Computed values

formula & symmetry & system & functional & electronic heat capacity coefficient [mJ/(mol K²)] \\
\hline
V$_{2}$Ir$_{3}$Mg & P4/mmm & - & PBEsol+DMFT & 17.658 \\
RuPtAl$_{2}$ & Pmmm & P4/mmm-ordered, unlike-pair fraction 33% & PBEsol+DMFT & 2.004 \\
ordered Hf$_{0.5}$Zr$_{0.25}$Ti$_{0.25}$N & P$\bar{6}$m2 & - & PBEsol+DMFT & 1.366 \\
FeIr3 & Pm-3m & +0.75% biaxial strain in the (111) plane & PBEsol+DMFT & 15.236 \\
CoRh & P4/nmm & - & PBEsol+DMFT & 20.16 \\
HfNiBi & F-43m & -3% biaxial strain in the (110) plane & PBEsol+DMFT & 3.879 \\
Sc$_{2}$TaCo & Imm2 & +1% (010) biaxial strain & PBEsol+DMFT & 9.224 \\
PtNi$_{3}$ & P6$_{3}$/mmc & - & PBEsol+DMFT & 46.44 \\
Sc$_{4}$ZrFe$_{5}$ & P4/mmm & P = 6 GPa & PBEsol+DMFT & 80.26 \\
V$_{4}$NiZn & P4/mmm & - & PBEsol+DMFT & 20.424 \\
Ni$_{4}$Zn(110) slab & I4/m & film thickness 7.8 Å & PBEsol+DMFT & 84.60 \\
V$_{3}$Mn$_{5}$Co$_{3}$Zn & P3m1 & - & PBEsol+DMFT & 52.22 \\
SrMnP & P4/nmm & P = 4.5 GPa & PBEsol+DMFT & 28.290 \\
δ′-Ti2N & I41/amd & - & PBEsol+DMFT & 3.669 \\
Ti$_{3}$Pd$_{2}$PtIn$_{3}$ & P$\bar{6}$2m & +1.2% [0001] uniaxial strain & PBEsol+DMFT & 30.816 \\
ScTiP2 & I41/amd & on the lattice of ScHfP2 & PBEsol+DMFT & 6.444 \\